Computed values

Rb<sub>2</sub>CdGeSe<sub>4</sub> in I-4, [100], [001] shear strain component = +4.5% | PBEsol | directional harmonic mean hole mass ⟨1/m<sub>h</sub>*⟩⁻¹ 0.641 m_e | elastic strain energy 1.756 meV per atom | σ<sub>shear</sub> 0.398 GPa
Pb<sub>3</sub>CdSe<sub>2</sub>Te<sub>2</sub> in R-3m, +0.75% (11-20) biaxial strain | PBEsol | directional harmonic mean hole mass ⟨1/m<sub>h</sub>*⟩⁻¹ 0.409 m_e | elastic strain energy 0.663 meV per atom | mean in-plane stress (negative in compression) 0.522 GPa